Simulation summary

crystal & symmetry & theory & conventional cell volume [Å³] & number of formula units Z & volume per atom [Å³] \\
\hline
trigonal Sb$_{5}$AlN$_{3}$P$_{3}$ & P3m1, #156 & PET-OMat-S (machine-learned potential) & 305.2 & 1 & 25.44 \\